Simulation summary

zircon-type hafnium silicate, phosphorus–hydrogen complex (P_Si–Hᵢ) / PBE0 (remark: some electrons of P_Si–H_i(-4) may be the host's own) / transition level above valence band (-2/-4) 7.02 eV
CuC3NH4I in P-1, I vacancy / r²SCAN+rVV10 with HSE06 band edges (remark: further charges may be stable) / transition level above valence band (+1/-1) 1.65 eV / transition level below conduction band (+1/-1) 0.38 eV
Rb2MoO2F4 in Ama2, F vacancy, site 8c at 0.07 0.38 0.74 / HSE06 / transition level above valence band (+1/0) 4.22 eV / transition level below conduction band (+1/0) 0.89 eV
ZrO2 in Pca21, S on O's site, site 4a at 0.13 0.43 0.36 / DD-RSH-CAM / transition level above valence band (+4/+2) 2.17 eV / transition level below conduction band (+4/+2) 4.27 eV / transition level above valence band (+2/0) 2.67 eV / transition level below conduction band (+2/0) 3.78 eV / transition level above valence band (0/-1) 5.86 eV / transition level below conduction band (0/-1) 0.58 eV
PtTeSe₄ in C2/m, monoclinic, promethium substitutional on platinum (PmPt) / HSE06 (remark: 4f levels left out) / transition level above valence band (0/-1) 0.00 eV / transition level below conduction band (0/-1) 0.43 eV
beta-niobium oxynitride, titanium substitutional on niobium (TiNb) / r²SCAN with HSE06 band edges / transition level above valence band (0/-1) 0.59 eV / transition level below conduction band (0/-1) 2.17 eV
FeSi2 in Cmce, Al on Si's site, site 16g at 0.13 0.04 0.73 / r²SCAN with HSE06 band edges / transition level above valence band (0/-1) 0.24 eV / transition level below conduction band (0/-1) 1.35 eV; vs observed: FeSi2 (β, Cmce): defect level above the valence band = 100 meV (for Al, acceptor, Si site, approximate)
chalcopyrite cadmium germanium arsenide in I4̄2d, tetragonal, antisite germanium on the cadmium sublattice (GeCd) / DD-RSH-CAM (remark: further charges may be stable) / transition level above valence band (+2/+1) 0.52 eV / transition level below conduction band (+2/+1) 0.07 eV
α-zinc metaphosphate, interstitial hydrogen atom (Hᵢ) / r²SCAN with HSE06 band edges / transition level above valence band (+1/-1) 4.72 eV / transition level below conduction band (+1/-1) 2.36 eV
potassium metatitanate in Cmcm, orthorhombic, oxygen vacancy (VO), Wyckoff position 8e at (0.37, 0, 0) / HSE06 (remark: further charges may be stable) / transition level above valence band (+2/+1) 3.00 eV / transition level below conduction band (+2/+1) 2.19 eV / transition level above valence band (+1/0) 3.72 eV / transition level below conduction band (+1/0) 1.47 eV
cubic barium zirconate, zirconium self-interstitial (Zrᵢ) / DD-RSH-CAM / transition level above valence band (+4/+2) 4.45 eV / transition level below conduction band (+4/+2) 1.36 eV / transition level above valence band (+2/0) 4.84 eV / transition level below conduction band (+2/0) 0.97 eV / transition level above valence band (0/-1) 5.17 eV / transition level below conduction band (0/-1) 0.64 eV
ordered In₀.₂₅Al₀.₇₅Sb in P4̄3m, cubic, indium vacancy (VIn) / HSE06 / transition level above valence band (-2/-3) 0.88 eV / transition level below conduction band (-2/-3) 0.63 eV
NaBr·2H₂O in P2₁/c, monoclinic, bromine self-interstitial (Brᵢ) / HSE06 / transition level above valence band (+1/0) 1.99 eV / transition level below conduction band (+1/0) 3.75 eV / transition level above valence band (0/-1) 2.15 eV / transition level below conduction band (0/-1) 3.59 eV
TiGe2O6 in C2/c, Al on Ti's site / HSE06 (remark: further charges may be stable) / transition level above valence band (+1/-1) 1.30 eV / transition level below conduction band (+1/-1) 3.82 eV
aluminum tetraoxycarbide in Cmc2₁, orthorhombic, antisite oxygen on the carbon sublattice (OC) / HSE06 (remark: further charges may be stable) / transition level above valence band (+2/0) 3.00 eV / transition level below conduction band (+2/0) 2.18 eV / transition level above valence band (0/-1) 4.98 eV / transition level below conduction band (0/-1) 0.21 eV
Mg₂HfO₄ in C2/m, monoclinic, niobium substitutional on hafnium (NbHf) / DD-RSH-CAM / transition level above valence band (+1/0) 4.37 eV / transition level below conduction band (+1/0) 3.06 eV / transition level above valence band (0/-1) 5.93 eV / transition level below conduction band (0/-1) 1.50 eV